At the DFT-PBEsol level, cesium lithium thallium chloride (Cs2LiTlCl6) in No. 225 (+0.5% (001) biaxial strain) shows a static permittivity of 15. At the DFT-r2SCAN level, Zr2N2S in P-3m1 shows a static permittivity of 24. At the DFT-r2SCAN level, NaLi3Sr2S4 in Cm shows a static permittivity of 9. According to DFT-PBEsol, potassium zirconium oxide (KZrO3) in No. 12 has a static permittivity of 13. At the DFT-r2SCAN level, α-diboron trioxide shows a static permittivity of 5. Measurements on B2O3 (amorphous) find a static permittivity of 3.2 (trace sodium oxide impurity). At the DFT-r2SCAN level, Mg4Sb2O9 in No. 165 shows a static permittivity of 9. According to r2SCAN+D4, diindium trioxide (In2O3) in No. 60 has a static permittivity of 13. At the DFT-PBEsol level, NaLaIn2Cl6 in R3 shows a static permittivity of 14. According to DFT-PBEsol, rubidium barium tantalum oxide (RbBa2TaO5) in No. 71 (cell parameters taken from RbSr2TaO5) has a static permittivity of 25. According to DFT-PBEsol, Ba3Sn2O7 in Cmmm has a static permittivity of 27. According to PBEsol+U, TiV2O4 in Fd-3m has a static permittivity of 12. At the r2SCAN and r2SCAN+rVV10 level, C10H6CaN4O4 in No. 141 shows a static permittivity of 4.